Simulation summary

1. Ag2InBS4 (No. 82), (101) surface: DD-RSH-CAM, as a correction to r2SCAN+rVV10 (remark: from the mean of two faces 0.3 eV apart) depth of the DD-RSH-CAM conduction band minimum below the vacuum level 3.92 eV, ionisation energy of the most stable surface (DD-RSH-CAM) 6.48 eV